Calculated properties

Within r2SCAN, tetragonal GeNbY in P4/nmm, no. 129 (temperature: 1950, phases: both) is found to have a crystal-to-liquid enthalpy change ΔH at 1950 K by ab initio MD of 122.4 kJ/mol, a crystal-to-liquid volume change at 1950 K from ab initio molecular dynamics of 6.8 %, an AIMD melt density at 1950 K of 5.85 g/cm3, an atomic diffusivity D_avg (melt, 1950 K, AIMD) of 1.6 10⁻⁵ cm²/s, an electronic density of states at the Fermi level of the liquid at 1950 K from ab initio molecular dynamics of 0.82 per eV and atom and an AIMD crystal volume at 1950 K of 22.54 Å³/atom.